Br4 Cl1 Ga2 I1 in P1, #1 by rVV10 => hole mass (harmonic mean over directions) 1.068 m_e, shear modulus (Hill average) 8.50 GPa, Young's modulus (Hill average) 22.11 GPa, Poisson's ratio (Hill average) 0.301
Ni3 Si2 in Cmcm, #63 by DFT (r2SCAN) => states at the Fermi level 0.29 per eV per atom
TaMo4CN4 in P3m1, Cr substituting for Mo (site 1 of 4), 25% Cr by WC => density of states within about 0.4 eV of the Fermi level 0.504 states/eV per atom
Al1 Ca3 Ge3 in Imm2, #44 by DFT (r2SCAN) => net magnetic moment 0.00 μB per atom
Al5 Bi3 O12 in Ia$\bar{3}$d, #230, native aluminum interstitial by r²SCAN with HSE06 band edges (remark: further charges may be stable) => transition level above valence band (+3/+1) 3.07 eV, transition level below conduction band (+3/+1) 1.29 eV
Ag2 Ba2 P1 Sb1 in P$\bar{6}$m2, #187 by r²SCAN+rVV10 => rms displacement along one axis at 0 K (Ba) 0.040 Å, rms displacement along one axis at 0 K (Ag) 0.045 Å, rms displacement along one axis at 0 K (Sb) 0.040 Å, rms displacement along one axis at 0 K (P) 0.058 Å
Na2Ga2GeS6 in Fdd2 by DFT (r2SCAN) => field gradient Vzz (Na) 1.01 ×10²¹ V/m², field gradient's asymmetry (Na) 0.73, quadrupole coupling size (Na) 2.55 MHz, highest NQR line (Na) 1.38 MHz, field gradient Vzz (Ga) -3.40 ×10²¹ V/m², field gradient's asymmetry (Ga) 0.66
Cd1 Pb3 S4 in Pmmm, #47 by AM05 => computed band gap 0.00 eV
BaHfSi3O9 in P-6c2, O vacancy, site 6k at 0.42 0.28 0.25 by hybrid DFT (HSE06) => transition level above valence band (+2/0) 2.69 eV, transition level below conduction band (+2/0) 3.79 eV, transition level above valence band (0/-1) 6.21 eV, transition level below conduction band (0/-1) 0.27 eV
Al2 As1 Mn1 O8 in Cmmm, #65 by hybrid DFT (HSE06) => sizes of the largest moments within atomic spheres (Mn) 2.57 μB, sizes of the largest moments within atomic spheres (O) 0.32 μB
Ba2 Bi2 Se1 Sr2 in I4/mmm, #139 by r²SCAN+rVV10 => energy above hull 89 meV/atom, cohesive energy 3.72 eV/atom, density 5.38 g/cm³, formation energy with spin-orbit coupling -1.403 eV/atom
C1 N4 Si1 Sr2 in C2/m, #12, ε$_{biax}$ = -2.4% in the (001) plane, all other strains zero by DFT (PBEsol) => mean electron effective mass 0.55 electron masses
Br6 Cs1 Mo1 Tl1 in P$\bar{3}$1c, #163 by r²SCAN+U+rVV10 => band centre from the valence band top (filled shells, Mo 4d) -3.10 eV, electrons per atom (filled shells, Br 4p) 5.4, band centre from the valence band top (filled shells, Br 4p) -2.33 eV
Fe4Al3Si in P4/mmm by hybrid DFT (HSE06) (remark: doubtful: it includes the strain energy of another functional's geometry) => formation energy 0.04 eV per atom
S11 Sr3 V5 in C2/c, #15 by DFT (r2SCAN) => other spins edge below the valence band top 0.31 eV, other spins edge above the conduction band bottom 0.09 eV
Cs1 Li2 Rb1 Te2 in P4mm, #99 by DFT (PBEsol) => mean electron effective mass 0.24 electron masses
Ga1 In1 Ir1 O6 in P$\bar{3}$1c, #163, temperature: 300 K by DFT (r2SCAN) => lattice thermal conductivity 10 W/(m K), isotopically pure lattice thermal conductivity 10 W/(m K), lattice thermal conductivity in 100 nm grains 5.8 W/(m K), lattice thermal diffusivity 3.7 mm²/s, isochoric heat capacity 2.74 MJ/(m³ K), heat capacity weighted anharmonic linewidth percent of frequency 1.3
Ga1 Pd1 Ru1 Zr1 in I$\bar{4}$m2, #119, neutral ruthenium-on-gallium antisite defect, supercell size: 32 atoms by DFT (r2SCAN) => mean outward shift of the defect site's first shell of neighbours -0.025 Å, largest shift of a host atom 0.200 Å
Co2 F8 Ni1 Sr1 in P2/m, #10 by r²SCAN+U (remark: has imaginary modes) => most imaginary phonon frequency -32 cm-1, highest phonon frequency 542 cm-1, highest longitudinal phonon frequency at gamma 542 cm-1
Ba6AsP3 in R3 by r²SCAN+rVV10 => switching barrier upper bound 90.6 meV/atom, polar well depth upper bound 90.6 meV/atom, ideal switching field upper bound 13.8 MV/cm, non-polar reference's energy above the crystal 90.6 meV/atom
Ba2SrTi3O9 in Cmm2 by hybrid DFT (HSE06) => computed least direct gap 3.64 eV, computed band gap with spin-orbit coupling 3.32 eV
Sc2Zr2Co3 in I213 by DFT (r2SCAN) => mean Bader basin volume (Sc) 12.3 Å³, mean Bader basin volume (Zr) 15.5 Å³, mean Bader basin volume (Co) 21.6 Å³
carbon in R$\bar{3}$m, #166 by HSE06 with spin–orbit coupling => undoped Seebeck coefficient with scattering by density of states (300 K) -28 μV/K, undoped Seebeck coefficient with scattering by density of states (600 K) -21 μV/K, undoped Seebeck coefficient with scattering by density of states (900 K) -15 μV/K
Ba2Ag8S7 in Pmn21 by DFT (r2SCAN) => nearest neighbours (S–S) 2.15 Å, nearest neighbours (Ag–S) 2.44 Å, nearest neighbours (Ba–S) 3.17 Å
Na4CrO4 in P-1 by r²SCAN+U => elastic constant (C11) 107 GPa, elastic constant (C12) 36.8 GPa, elastic constant (C13) 42.4 GPa, elastic constant (C22) 107 GPa, elastic constant (C23) 37.7 GPa, elastic constant (C33) 97.5 GPa
Cd1 Gd1 Pd1 in P$\bar{6}$2m, #189 by DFT (r2SCAN) => bulk modulus 87 GPa
Ag1 Ga1 Mg2 S4 in I$\bar{4}$2m, #121 by DFT (r2SCAN) => powder d 3.21 pm/V, largest d with pump and harmonic polarised alike 4.39 pm/V, Miller ratio 0.060 pm/V
Fe2 La1 O6 Sr1 in P2$_{1}$/m, #11 by hybrid DFT (HSE06) => computed band gap 0.00 eV
LiCaAlF6 in P-31c by optB88-vdW => isotropic shear modulus 38.5 GPa, isotropic Young's modulus 98.0 GPa, isotropic Poisson's ratio 0.273, elastic constant C11 121 GPa, elastic constant C12 43.3 GPa, elastic constant C13 52.7 GPa [experiment: Young's modulus = 96 GPa (trigonal, 300 K)]
copper chromium disulfide in R3m, #160, temperature: 300 K by DFT (r2SCAN) => frequency below which heat is carried in 100 nm grains (50%) 99 cm-1, frequency below which heat is carried in 100 nm grains (90%) 210 cm-1
lithium digermanate in Ccc2, #37 by DFT (r2SCAN) => mean Bader charge (Li) 0.90 e, mean Bader charge (Ge) 2.50 e, mean Bader charge (O) -1.36 e
CaMg5 in Cmmm by DFT (r2SCAN) => interband ε2 (0.5 eV) 110, interband ε2 (0.75 eV) 56, interband ε2 (1 eV) 35, interband ε2 (1.25 eV) 25, interband ε2 (1.5 eV) 17, interband ε2 (2 eV) 8.6